DFT results

Calculations on KLiYF5 (space group P21/c) with DFT-r2SCAN yield an electron density-of-states effective mass of 0.66 m_e, an electron effective density of states (Nc) at room temperature of 1.3e+19 cm⁻³, an energy difference between the first and second conduction bands of 0.61 eV, a hole mass of 7.4 m_e, a hole density-of-states effective mass of 20 m_e and a NV (300 K) of 2.2e+21 cm⁻³.
With DFT-r2SCAN, we obtain for a (112̄0)-oriented surface of Au₂Al₃O₆ (space group P6̄2m) a specific surface energy of 1.0 J m⁻².
Calculations on amorphous ZnO-Ga₂O₃-SnO₂ (molar ratio 49.4:17.6:32.9) with r²SCAN+rVV10 (remark: a learned potential made the glass; this method failed its lab check; its conductivities tend to be low) yield an Allen-Feldman thermal conductivity at room temperature of 0.792 W/m·K and a thermal diffusivity (300 K) of 0.307 mm²/s.
With DFT-HSE06, we obtain for Mn2In2O7 (space group Fd-3m) a computed band-gap energy of 2.6 eV.
Calculations on Nb3Mo(PO4)6 (space group R3) with r²SCAN+U yield an elastic shear modulus of 40.2 GPa, a modulus of elasticity in tension of 99.2 GPa, a Poisson's coefficient ν of 0.23, a crystallographic density Dx of 3.22 g/cc, an incompressibility K of 59.9 GPa and a universal anisotropic index of 1.4.
Calculations on CaZn₂P₂ (space group P3̄m1) with DFT-r2SCAN yield an E_f of -0.8 eV per atom.
With r²SCAN+rVV10, we obtain for F-43m CdS(110) on Pnma K2SO4(100), fit 2 a work of separation per unit area of 0.364 J m⁻², a minimum atom–atom distance between film and substrate of 2.23 angstrom and an interfacial dipole energy of 1.44 eV.
Calculations on AuTa2F12 (space group P-1) with r²SCAN+rVV10 yield a C11 of 29.6 GPa, a C12 of 7.9 GPa, a C13 of 15.1 GPa, a C22 of 38.9 GPa, a C23 of 15.8 GPa and a C33 of 34.0 GPa.
With DFT-r2SCAN, we obtain for Y₂TiMoO₈ (space group I4̄) (remark: elastically unstable) a C11 of 253 GPa, a C12 of 128 GPa, a C13 of 85.6 GPa, a C33 of 222 GPa, a C44 of 36.3 GPa and a C66 of 13.1 GPa.
With DFT-r2SCAN, we obtain for BaAg₂As₂ (space group I4/mmm) an EFG tensor eigenvalue Vzz for As of 23.8 ×10²¹ V/m², an EFG asymmetry parameter η at the As site of 0.00, an As quadrupolar coupling magnitude of 179 MHz and a highest-frequency As NQR line of 89.4 MHz.
With r²SCAN+rVV10, we obtain for C₁₂H₁₂Cl₃N₂Sb (space group P1̄) a mean Bader basin volume V_Bader of N of 14.4 Å3, a mean Bader basin volume V_Bader of H of 6.3 Å3, a mean Bader basin volume V_Bader of C of 10.2 Å3, a mean Bader basin volume V_Bader of Sb of 19.8 Å3 and a mean Bader basin volume V_Bader of Cl of 33.1 Å3.
With r²SCAN+rVV10, we obtain for Cu₃Sn(001) on Nb₃Si₂(100) a work of separation per unit area of 3.12 J m⁻², a minimum atom–atom distance between film and substrate of 2.30 angstrom and a contact potential difference Φ(Cu₃Sn) − Φ(Nb₃Si₂) of 1.18 eV.
Calculations on Zr₂Mn₃Si (space group P6₃/mmc) with DFT-r2SCAN yield a Drude plasma frequency of 1.56 eV, a Fermi-surface rms average of vF of 1.61 ×10⁵ m/s, a ρ0λ product of 35.7 ×10⁻¹⁶ Ω m², a plasma frequency along the direction where it is lowest of 1.38 eV, a ħω_p (max) of 1.85 eV and a ρλ along the most favorable axis of 26.7 ×10⁻¹⁶ Ω m².
Calculations on Cu₂CdSiSe₂S₂ (space group Fmm2) with r²SCAN + SOC (remark: The undoped crystal's own electrons and holes change the coefficient by 10 μV/K or more up to 10¹⁸ per cm³ at 900 K, and the second set's often at heavier doping and lower temperature too. Those values hang on the gap, and on giving electrons and holes the same relaxation time. r2SCAN usually makes a gap too narrow. HSE06 gives these bands a gap of 1.86 eV) yield an undoped Seebeck coefficient at 600 K in the density-of-states scattering model of -889 μV K⁻¹ and an undoped Seebeck coefficient at 900 K in the density-of-states scattering model of -570 μV K⁻¹.
With BEEF-vdW, we obtain for Ba₂AuAs (space group R3̄m) an arithmetic mean of the Voigt and Reuss shear moduli of 12.67 GPa, a Young's modulus E in the Hill approximation of 31.89 GPa, an energy relative to the Fm3̄m phase of 7.96 meV atom⁻¹, a νH of 0.258 and a polycrystalline P-wave velocity of 2.614 km/s.
With DFT-r2SCAN, we obtain for CaMg₃Ni (space group Cmmm) a width of the hyperbolic region of 0.00 eV and a mean imaginary dielectric constant ε₂ due to interband transitions at wavelengths of 800 to 2500 nm of 32.
With DFT-r2SCAN, we obtain for IrGe₂ (space group Fm3̄m) a crystallographic density Dx of 10.82 g/cc, a decomposition energy ΔEd (compound minus competing phases) of 49 meV atom⁻¹, a crystal binding energy relative to isolated atoms of 5.16 eV per atom and a DOS at EF of 0.38 per eV per atom.
With r²SCAN with HSE06 band edges, we obtain for C at the N position in γ-TaON (Wyckoff position 4i (0.26, 0, 0.15)) (remark: further charges may be stable) a zero-phonon line for electron capture in charge state 0 of 2.20 eV, a structural relaxation energy after a defect of charge 0 captures an electron of 0.64 eV, a mean phonon energy Eph for capture of an electron by the 0 charge state of 60 meV, a S (Huang–Rhys, lower bound) for e⁻ capture at q = 0 of 10.5, a classical barrier for nonradiative electron capture in the 0 charge state of 0.96 eV and a vertical emission energy for radiative electron capture by the 0 state of 1.57 eV.
Calculations on LaMg₈Cu₄ (space group I4/mmm) with DFT-r2SCAN (remark: metallic, and in good metals electrons carry most of the heat) yield a B/G of 2.45, a vl of 4.74 km/s, a transverse elastic wave velocity vt of 2.44 km/s, an average sound velocity of 2.73 km/s, a Debye temperature θD of 305 K and a minimum lattice thermal conductivity of 0.75 W/m·K.
With r²SCAN+U+rVV10, we obtain for RbNaFe₂Cl₈ (space group C2/m) a ΔE_hull of 22 meV atom⁻¹ and a crystallographic density Dx of 2.40 g/cc.
Calculations on the Ca-vacancy pair (Ca_Al–V_Al) in corundum (Al₂O₃) with PBE0 (remark: Ca_Al–v_Al(+3) can rearrange into a lower defect; the host may rearrange around Ca_Al–v_Al(+3); Ca_Al–v_Al can rearrange into a lower defect; v_Al(+2) can rearrange into a lower defect; the host may rearrange around v_Al(+2); v_Al can rearrange into a lower defect) yield a complex binding energy (positive means attraction) for Ca_Al⁺¹ + V_Al⁺² -> (Ca_Al-V_Al)⁺³ of 0.89 eV.
Calculations on Fe2WAl (space group Fm-3m) with r²SCAN + SOC yield a magnetic anisotropy constant K of -4.33 MJ/m³ and a magnetocrystalline anisotropy (MCA) of -0.69 meV per magnetic atom.
Calculations on high-temperature cubic KClO₄ with DFT-HSE06 yield an ε_inf of 2.01, a refractive index of 1.42, a birefringence of 0.000, an optical reflectivity at photon energies below Eg of 0.030 and a high-frequency polarizability α∞ of 6.25 Å³ per formula unit. Measurements on KClO4 (Pnma) find a refractive index of 1.4717.
With HSE06 + SOC, we obtain for electrons in Ca₄GeSi (space group R3̄m) a Seebeck coefficient at 600 K and a carrier concentration of 1e+18 cm⁻³ of -564 μV K⁻¹, a Seebeck coefficient at 600 K and a carrier concentration of 1e+19 cm⁻³ of -368 μV K⁻¹, a Seebeck coefficient at 600 K and a carrier concentration of 1e+20 cm⁻³ of -183 μV K⁻¹ and a Seebeck coefficient at 600 K and a carrier concentration of 1e+21 cm⁻³ of -61 μV K⁻¹.